Crystal  Symmetry  Theory  Remark  Result
LaCuSe$_{2}$  P2$_{1}$/c, #14  HSE06 + spin-orbit coupling  -  undoped Seebeck coefficient (best conducting, 900 K) 167 μV/K; undoped Seebeck coefficient (second, 900 K) -501 μV/K; undoped Seebeck coefficient (third, 900 K) 274 μV/K
YSb$_{3}$S$_{6}$  P2$_{1}$/m, #11  r2SCAN + spin-orbit coupling  The undoped crystal's own electrons and holes change the coefficient by 10 μV/K or more up to 10¹⁸ per cm³ at 900 K, and the second set's often at heavier doping and lower temperature too. Those values hang on the gap, and on giving electrons and holes the same relaxation time. r2SCAN usually makes a gap too narrow. HSE06 gives these bands a gap of 1.49 eV  undoped Seebeck coefficient (600 K) -279 μV/K; undoped Seebeck coefficient (900 K) -194 μV/K
CaZn$_{2}$N$_{2}$  P$\bar{3}$m1, #164  r2SCAN + spin-orbit coupling  -  undoped Seebeck coefficient (a, 600 K) -525 μV/K; undoped Seebeck coefficient (a, 900 K) -341 μV/K; undoped Seebeck coefficient (c, 600 K) -761 μV/K; undoped Seebeck coefficient (c, 900 K) -488 μV/K
SrMg$_{2}$Sb$_{2}$  P$\bar{3}$m1, #164  r2SCAN + spin-orbit coupling  The undoped crystal's own electrons and holes change the coefficient by 10 μV/K or more up to 10¹⁸ per cm³ at 900 K, and the second set's often at heavier doping and lower temperature too. Those values hang on the gap, and on giving electrons and holes the same relaxation time. r2SCAN usually makes a gap too narrow. HSE06 gives these bands a gap of 1.27 eV  undoped Seebeck coefficient (600 K) -213 μV/K; undoped Seebeck coefficient (900 K) -183 μV/K
CaSc$_{2}$Te$_{4}$  P2/m, #10  HSE06 + spin-orbit coupling  -  undoped Seebeck coefficient (300 K) 198 μV/K; undoped Seebeck coefficient (600 K) 67 μV/K; undoped Seebeck coefficient (900 K) 22 μV/K
CaYCuTe$_{3}$  P2$_{1}$/m, #11  HSE06 + spin-orbit coupling  -  undoped Seebeck coefficient (600 K) -185 μV/K; undoped Seebeck coefficient (900 K) -148 μV/K
KPrTe$_{2}$  R$\bar{3}$m, #166  HSE06  -  undoped Seebeck coefficient (a, 900 K) -110 μV/K; undoped Seebeck coefficient (c, 900 K) -703 μV/K
In$_{2}$GeSe$_{4}$  C2/m, #12  HSE06 + spin-orbit coupling  -  undoped Seebeck coefficient (best conducting, 300 K) -201 μV/K; undoped Seebeck coefficient (best conducting, 600 K) -48 μV/K; undoped Seebeck coefficient (best conducting, 900 K) -19 μV/K; undoped Seebeck coefficient (second, 300 K) 151 μV/K; undoped Seebeck coefficient (second, 600 K) 59 μV/K; undoped Seebeck coefficient (second, 900 K) 36 μV/K
NiPd$_{3}$S$_{4}$  P4$_{2}$/m, #84  r2SCAN + spin-orbit coupling  The undoped crystal's own electrons and holes change the coefficient by 10 μV/K or more up to 10¹⁸ per cm³ at 300 K, up to 10²⁰ at 600 K and up to 10²¹ at 900 K, and the second set's often at heavier doping and lower temperature too. Those values, of which some even have their sign reversed, hang on the gap, and on giving electrons and holes the same relaxation time. r2SCAN usually makes a gap too narrow. HSE06 gives these bands a gap of 1.06 eV  undoped Seebeck coefficient (a, 300 K) -248 μV/K; undoped Seebeck coefficient (a, 600 K) -228 μV/K; undoped Seebeck coefficient (a, 900 K) -198 μV/K; undoped Seebeck coefficient (c, 300 K) 2 μV/K; undoped Seebeck coefficient (c, 600 K) -137 μV/K; undoped Seebeck coefficient (c, 900 K) -181 μV/K
SbSe  Imm2, #44  r2SCAN + spin-orbit coupling  The undoped crystal's own electrons and holes change the coefficient by 10 μV/K or more up to 10²⁰ per cm³ at 300 K, up to 10²⁰ at 600 K and up to 10²⁰ at 900 K, and the second set's often at heavier doping and lower temperature too. Those values, of which some even have their sign reversed, hang on the overlap, and on giving electrons and holes the same relaxation time. r2SCAN can close a real gap. HSE06 gives these bands a gap of 0.02 eV  undoped Seebeck coefficient (a, 300 K) 23 μV/K; undoped Seebeck coefficient (a, 600 K) -32 μV/K; undoped Seebeck coefficient (a, 900 K) -55 μV/K; undoped Seebeck coefficient (b, 300 K) 91 μV/K; undoped Seebeck coefficient (b, 600 K) 125 μV/K; undoped Seebeck coefficient (b, 900 K) 152 μV/K
Bi$_{3}$SbS$_{6}$  P2$_{1}$/m, #11  r2SCAN + spin-orbit coupling  The undoped crystal's own electrons and holes change the coefficient by 10 μV/K or more up to 10¹⁹ per cm³ at 900 K, and the second set's often at heavier doping and lower temperature too. Those values, of which some even have their sign reversed, hang on the gap, and on giving electrons and holes the same relaxation time. r2SCAN usually makes a gap too narrow. HSE06 gives these bands a gap of 1.19 eV  undoped Seebeck coefficient (best conducting, 600 K) -463 μV/K; undoped Seebeck coefficient (best conducting, 900 K) -324 μV/K; undoped Seebeck coefficient (second, 600 K) -610 μV/K; undoped Seebeck coefficient (second, 900 K) -404 μV/K; undoped Seebeck coefficient (third, 600 K) -210 μV/K; undoped Seebeck coefficient (third, 900 K) -65 μV/K
SrAu$_{2}$SnS$_{4}$  I222, #23  HSE06 + spin-orbit coupling  -  undoped Seebeck coefficient (900 K) -82 μV/K